Calculated properties

At the r2SCAN+rVV10 level, amorphous Si oxynitride with 67% N (remark: a learned potential made the glass) shows a dielectric constant (electronic part) of 3.47 and a total static dielectric constant of 7.12.
At the r2SCAN+rVV10 level, ZnAlInSnOx glass (Zn:Al:In:Sn = 32:31:28:9) (remark: a learned potential made the glass) shows a dielectric constant (electronic part) of 3.72 and a total static dielectric constant of 12.6.
According to r2SCAN+rVV10, HfYOx glass (Hf:Y = 60:40) (remark: a learned potential made the glass) has a dielectric constant (electronic part) of 4.22 and a total static dielectric constant of 21.0.